{"formula": "crystalline Ru on amorphous ZrO2 with 7 O/nm² between them", "xc": "DFT (r2SCAN)", "remark": "a learned potential made the glass", "work function of the metal surface exposed by separating the interface [eV]": 6.198, "work per unit area to separate the interface without relaxation [J/m2]": 1.839}
{"formula": "orthorhombic Ga3YSrO7", "sg": "Cmm2", "xc": "r2SCAN + SOC", "r2SCAN+SOC band gap [eV]": 3.91}
{"formula": "triclinic CaPF7", "sg": "P-1", "case": "neutral missing calcium atom, Ca-rich", "xc": "DFT (r2SCAN)", "Δμ_tot [Bohr magnetons]": 0.0}
{"formula": "monoclinic Sn4Pd3Ir", "sg": "Pm", "xc": "DFT (r2SCAN)", "400–700 nm absorption cross section per volume of a sphere in water in the small-particle limit [μm²/μm³]": 14, "700–1350 nm absorption cross section per volume of a sphere in water in the small-particle limit [μm²/μm³]": 5.0}
{"formula": "MgNi2Si2", "sg": "Cmcm", "xc": "DFT (r2SCAN)", "volumetric mass density [g/cm^3]": 4.71}
{"formula": "BaAg", "sg": "Pnma", "case": "(100) surface, ending in Ag over Ba", "xc": "DFT (r2SCAN)", "electron work function [eV]": 3.00}
{"formula": "cubic Al2PdPt", "sg": "Fm-3m", "xc": "PET-OMAD-S (machine-learned potential)", "lowest zone-center optical phonon frequency (negative if imaginary) [cm^-1]": 100.7}
{"formula": "orthorhombic ordered TiI0.5BrCl0.5", "sg": "Pmn2_1", "xc": "r2SCAN+U+rVV10", "effective mass of electrons [m0]": 5.40}